We ran r²SCAN+rVV10 on ZrNbTe₄ (space group C2/m) and found that its energy cost of exfoliation per unit area (ΔE_exf) is 23.99 meV/Å².
We ran r²SCAN+rVV10 on ZrSeS (space group P21/m) and found that its energy cost of exfoliation per unit area (ΔE_exf) is 17.8 meV/Å², its energy of exfoliation is 71 meV atom⁻¹, its exfoliation energy from a more stable stacking is 18.1 meV/Å² and its IE (monolayer) is 6.27 eV.
We ran r²SCAN+rVV10 on Bi₂Ge₂S₅ (space group P3̄m1) and found that its energy cost of exfoliation per unit area (ΔE_exf) is 17.5 meV/Å², its energy of exfoliation is 26 meV atom⁻¹ and its IE (monolayer) is 5.92 eV.
When SnIrSe₃ (space group P2₁/m) is calculated with r²SCAN+rVV10, the energy cost of exfoliation per unit area (ΔE_exf) is 21.8 meV/Å², the energy of exfoliation is 56 meV atom⁻¹, the exfoliation energy from a more stable stacking is 23.8 meV/Å², the density of states D(E_F) of the free-standing layer is 0.28 per eV per atom and the energy overlap between the valence and conduction bands of a single layer is 0.28 eV.